With r2SCAN+rVV10 with HSE06 band edges, we obtain for cubic CdSe(110) on AlInAs2(100) [zincblende (110)] (remark: not checked against measurements) a valence band step from AlInAs2 to CdSe of -0.80 eV and a conduction band step from AlInAs2 to CdSe of -0.81 eV.
With HSE06 hybrid DFT, we obtain for F-43m InAs(110) on P-4m2 AlInAs2(112) [zincblende (110)], fit 2 (remark: not checked against measurements) a valence band step from AlInAs2 to InAs of 0.20 eV and a conduction band step from AlInAs2 to InAs of -0.92 eV.
Calculations on F-43m GaN(110) on Fddd Sc2Se3(001) with r2SCAN+rVV10 with HSE06 band edges yield a valence band step from Sc2Se3 to GaN of -0.861 eV and a conduction band step from Sc2Se3 to GaN of 0.893 eV.
Calculations on Cs2S3(110) on GaAs(111)A, fit 3 with r2SCAN+rVV10 with HSE06 band edges yield a valence band step from GaAs to Cs2S3 of -0.876 eV and a conduction band step from GaAs to Cs2S3 of 0.235 eV.